Simulation summary

Q: What does r2SCAN+rVV10 with HSE06 band edges give for the point defect As(Al) in ordered In₀.₅Al₀.₅As (space group R3m) (in the growth that favours it most)?
A: The formation energy with Fermi level at valence band top (charge +2) is 0.83 eV, the formation energy with Fermi level at valence band top (charge +1) is 0.91 eV, the formation energy with Fermi level at valence band top (charge 0) is 1.40 eV, the formation energy with Fermi level at valence band top (charge -1) is 3.04 eV and the formation energy with Fermi level at valence band top (charge -2) is 4.62 eV.

Q: What does r2SCAN+U+rVV10 give for TlFeBr4 (space group Pnna)?
A: The energy above hull is 6 meV/atom, the density is 4.91 g/cm³ and the formation energy with spin-orbit coupling is -0.741 eV/atom.

Q: What does r2SCAN+rVV10 give for Na3DyI6 (space group C2)?
A: The electron density of states mass is 2.7 m_e, the effective density of conduction states at 300 K is 1.1e+20 per cm³, the distance to the next conduction band is 0.06 eV, the hole mass is 1.7 m_e, the hole density of states mass is 2.7 m_e and the effective density of valence states at 300 K is 1.1e+20 per cm³.

Task: estimate the PBEsol result for Ca₂Mg₃Au (space group R-3m).
Answer: bulk modulus 41 GPa

Task: estimate the r2SCAN+rVV10 shifted to the HSE06 gap result for C6H8Li2O4 (space group P-1).
Answer: refractive index at long wavelengths 1.57, electronic permittivity 2.48, refractive index at 589 nm 1.59, birefringence at long wavelengths 0.069, birefringence at 589 nm 0.073 and Abbe number 62

Task: estimate the r2SCAN result for LaPt₃Ga₂ (space group P6/mmm).
Answer: resistivity times mean free path along worst axis 25.5 ×10⁻¹⁶ Ω m²

Q: What does r2SCAN give for CaCo₂Ga₅ (space group Immm)?
A: The interband ε2 (0.5 eV) is 70, the interband ε2 (0.75 eV) is 46, the interband ε2 (1 eV) is 32, the interband ε2 (1.25 eV) is 26, the interband ε2 (1.5 eV) is 20 and the interband ε2 (2 eV) is 15.

Task: estimate the r2SCAN result for the point defect In(Zn) in melilite-type Sr₂ZnSi₂O₇ (1 in 4).
Answer: net spin moment of the cell 1 μB and largest spin moment on one atom 0.167 μB